Simulation summary

BaCa₂LaIn₄ in No. 166 by r2SCAN meta-GGA (remark: metallic, and in good metals electrons carry most of the heat) -> bulk over shear modulus 1.92, longitudinal sound speed 3.39 km/s, transverse sound speed 1.88 km/s, mean sound speed 2.09 km/s, Debye temperature 197 K, minimum lattice thermal conductivity 0.40 W/(m K)
Mg₈RuZn₂ in No. 12 by r2SCAN meta-GGA (remark: metallic, and in good metals electrons carry most of the heat) -> bulk over shear modulus 1.95, longitudinal sound speed 4.89 km/s, transverse sound speed 2.69 km/s, mean sound speed 3.00 km/s, Debye temperature 334 K, minimum lattice thermal conductivity 0.80 W/(m K)
La2YMgFe in P4/mmm by r2SCAN meta-GGA (remark: metallic, and in good metals electrons carry most of the heat) -> bulk over shear modulus 2.22, longitudinal sound speed 3.61 km/s, transverse sound speed 1.92 km/s, mean sound speed 2.14 km/s, Debye temperature 206 K, minimum lattice thermal conductivity 0.43 W/(m K)
NiOF₃ in No. 2 by r²SCAN+U+rVV10 -> bulk over shear modulus 2.00, longitudinal sound speed 3.60 km/s, transverse sound speed 1.97 km/s, mean sound speed 2.20 km/s, Debye temperature 288 K, minimum lattice thermal conductivity 0.81 W/(m K)
HfMoAg in No. 129 by r2SCAN meta-GGA (remark: metallic, and in good metals electrons carry most of the heat) -> bulk over shear modulus 2.32, longitudinal sound speed 4.64 km/s, transverse sound speed 2.43 km/s, mean sound speed 2.72 km/s, Debye temperature 310 K, minimum lattice thermal conductivity 0.77 W/(m K)
Ca₂Pt₄Si₃Sb in No. 115 by r2SCAN meta-GGA (remark: metallic, and in good metals electrons carry most of the heat) -> bulk over shear modulus 4.29, longitudinal sound speed 4.19 km/s, transverse sound speed 1.77 km/s, mean sound speed 2.00 km/s, Debye temperature 224 K, minimum lattice thermal conductivity 0.61 W/(m K)
Tb2TiO5 in Pnma by r2SCAN meta-GGA -> bulk over shear modulus 2.10, longitudinal sound speed 5.99 km/s, transverse sound speed 3.23 km/s, mean sound speed 3.61 km/s, Debye temperature 451 K, minimum lattice thermal conductivity 1.2 W/(m K)
Sc₂FeInC in No. 123 by r2SCAN meta-GGA (remark: metallic, and in good metals electrons carry most of the heat) -> bulk over shear modulus 1.56, longitudinal sound speed 6.10 km/s, transverse sound speed 3.59 km/s, mean sound speed 3.98 km/s, Debye temperature 467 K, minimum lattice thermal conductivity 1.1 W/(m K)
Sb₃Te in No. 166 by r²SCAN+rVV10 (remark: metallic, and in good metals electrons carry most of the heat) -> bulk over shear modulus 3.12, longitudinal sound speed 3.55 km/s, transverse sound speed 1.68 km/s, mean sound speed 1.89 km/s, Debye temperature 182 K, minimum lattice thermal conductivity 0.40 W/(m K)
C8H9Cl2NO4 in P-1 by r²SCAN+rVV10 -> bulk over shear modulus 1.89, longitudinal sound speed 3.83 km/s, transverse sound speed 2.14 km/s, mean sound speed 2.38 km/s, Debye temperature 327 K, minimum lattice thermal conductivity 0.96 W/(m K)
Y₆GeS₅ in No. 12 by r2SCAN meta-GGA (remark: metallic, and in good metals electrons carry most of the heat) -> bulk over shear modulus 1.63, longitudinal sound speed 5.86 km/s, transverse sound speed 3.41 km/s, mean sound speed 3.78 km/s, Debye temperature 402 K, minimum lattice thermal conductivity 0.90 W/(m K)
C10H12CuN4O4 in P21/c by r²SCAN+rVV10 -> bulk over shear modulus 1.97, longitudinal sound speed 4.06 km/s, transverse sound speed 2.23 km/s, mean sound speed 2.49 km/s, Debye temperature 352 K, minimum lattice thermal conductivity 1.1 W/(m K)
ordered BaGe₀.₅Si₀.₅ in No. 38 by r2SCAN meta-GGA (remark: metallic, and in good metals electrons carry most of the heat) -> bulk over shear modulus 1.64, longitudinal sound speed 3.56 km/s, transverse sound speed 2.07 km/s, mean sound speed 2.29 km/s, Debye temperature 214 K, minimum lattice thermal conductivity 0.42 W/(m K)
LiAsSe2 in Cc by r2SCAN meta-GGA -> bulk over shear modulus 1.47, longitudinal sound speed 3.14 km/s, transverse sound speed 1.88 km/s, mean sound speed 2.08 km/s, Debye temperature 218 K, minimum lattice thermal conductivity 0.48 W/(m K)
TlCuTiTe3 in P21/m by r²SCAN+rVV10 -> bulk over shear modulus 2.09, longitudinal sound speed 2.88 km/s, transverse sound speed 1.56 km/s, mean sound speed 1.74 km/s, Debye temperature 172 K, minimum lattice thermal conductivity 0.37 W/(m K)
Ca3Mn2Ir2O12 in P1 by r²SCAN+U (remark: metallic, and in good metals electrons carry most of the heat) -> bulk over shear modulus 1.85, longitudinal sound speed 6.19 km/s, transverse sound speed 3.47 km/s, mean sound speed 3.86 km/s, Debye temperature 513 K, minimum lattice thermal conductivity 1.5 W/(m K)
Zr₂Pd₃ in No. 139 by r2SCAN meta-GGA (remark: metallic, and in good metals electrons carry most of the heat) -> bulk over shear modulus 3.31, longitudinal sound speed 4.86 km/s, transverse sound speed 2.25 km/s, mean sound speed 2.54 km/s, Debye temperature 289 K, minimum lattice thermal conductivity 0.76 W/(m K)
Ca2Pt4Ga3Al in P-4m2 by r2SCAN meta-GGA (remark: metallic, and in good metals electrons carry most of the heat) -> bulk over shear modulus 3.32, longitudinal sound speed 4.13 km/s, transverse sound speed 1.91 km/s, mean sound speed 2.16 km/s, Debye temperature 243 K, minimum lattice thermal conductivity 0.63 W/(m K)
Y4PdAl12 in Im-3m by r2SCAN meta-GGA (remark: metallic, and in good metals electrons carry most of the heat) -> bulk over shear modulus 1.31, longitudinal sound speed 6.59 km/s, transverse sound speed 4.06 km/s, mean sound speed 4.48 km/s, Debye temperature 501 K, minimum lattice thermal conductivity 1.2 W/(m K)
ordered Ba₀.₅Ca₀.₅O in No. 62 by r2SCAN meta-GGA -> bulk over shear modulus 2.15, longitudinal sound speed 5.23 km/s, transverse sound speed 2.80 km/s, mean sound speed 3.13 km/s, Debye temperature 358 K, minimum lattice thermal conductivity 0.89 W/(m K)
CaAg₂RuF₈ in No. 10 by r2SCAN meta-GGA -> bulk over shear modulus 2.15, longitudinal sound speed 3.25 km/s, transverse sound speed 1.74 km/s, mean sound speed 1.95 km/s, Debye temperature 238 K, minimum lattice thermal conductivity 0.63 W/(m K)
barium diuranate in No. 141 by r2SCAN meta-GGA -> bulk over shear modulus 1.93, longitudinal sound speed 4.16 km/s, transverse sound speed 2.30 km/s, mean sound speed 2.56 km/s, Debye temperature 307 K, minimum lattice thermal conductivity 0.79 W/(m K)
Ca₂In₃Sn₃ in No. 47 by r2SCAN meta-GGA (remark: metallic, and in good metals electrons carry most of the heat) -> bulk over shear modulus 3.03, longitudinal sound speed 3.27 km/s, transverse sound speed 1.57 km/s, mean sound speed 1.76 km/s, Debye temperature 176 K, minimum lattice thermal conductivity 0.40 W/(m K)
VRh₅Zn₂ in No. 139 by r2SCAN meta-GGA (remark: metallic, and in good metals electrons carry most of the heat) -> bulk over shear modulus 2.04, longitudinal sound speed 5.92 km/s, transverse sound speed 3.23 km/s, mean sound speed 3.60 km/s, Debye temperature 451 K, minimum lattice thermal conductivity 1.2 W/(m K)
strontium fluorosilicate in No. 225 by r2SCAN meta-GGA -> bulk over shear modulus 2.64, longitudinal sound speed 5.63 km/s, transverse sound speed 2.82 km/s, mean sound speed 3.17 km/s, Debye temperature 365 K, minimum lattice thermal conductivity 0.94 W/(m K)
ZrPdCu₄ in No. 216 by r2SCAN meta-GGA (remark: metallic, and in good metals electrons carry most of the heat) -> bulk over shear modulus 2.44, longitudinal sound speed 5.30 km/s, transverse sound speed 2.73 km/s, mean sound speed 3.05 km/s, Debye temperature 382 K, minimum lattice thermal conductivity 1.1 W/(m K)
platinum(II) sulfate in No. 84 by r2SCAN meta-GGA -> bulk over shear modulus 2.09, longitudinal sound speed 3.23 km/s, transverse sound speed 1.75 km/s, mean sound speed 1.95 km/s, Debye temperature 242 K, minimum lattice thermal conductivity 0.65 W/(m K)
Sc₆Zn₅Si in No. 65 by r2SCAN meta-GGA (remark: metallic, and in good metals electrons carry most of the heat) -> bulk over shear modulus 1.74, longitudinal sound speed 5.63 km/s, transverse sound speed 3.21 km/s, mean sound speed 3.57 km/s, Debye temperature 404 K, minimum lattice thermal conductivity 0.97 W/(m K)
U₂Tc₃Si₅ in No. 128 by r2SCAN meta-GGA (remark: metallic, and in good metals electrons carry most of the heat) -> bulk over shear modulus 2.14, longitudinal sound speed 5.36 km/s, transverse sound speed 2.88 km/s, mean sound speed 3.21 km/s, Debye temperature 376 K, minimum lattice thermal conductivity 0.96 W/(m K)
MnRh2Al3 in P4/mmm by r2SCAN meta-GGA (remark: metallic, and in good metals electrons carry most of the heat) -> bulk over shear modulus 1.56, longitudinal sound speed 6.38 km/s, transverse sound speed 3.75 km/s, mean sound speed 4.16 km/s, Debye temperature 522 K, minimum lattice thermal conductivity 1.4 W/(m K)
CaYPdPt in Amm2 by r2SCAN meta-GGA (remark: metallic, and in good metals electrons carry most of the heat) -> bulk over shear modulus 2.61, longitudinal sound speed 3.87 km/s, transverse sound speed 1.95 km/s, mean sound speed 2.18 km/s, Debye temperature 230 K, minimum lattice thermal conductivity 0.54 W/(m K)
ScIrGa₃ in No. 221 by r2SCAN meta-GGA (remark: metallic, and in good metals electrons carry most of the heat) -> bulk over shear modulus 2.31, longitudinal sound speed 4.86 km/s, transverse sound speed 2.55 km/s, mean sound speed 2.85 km/s, Debye temperature 336 K, minimum lattice thermal conductivity 0.87 W/(m K)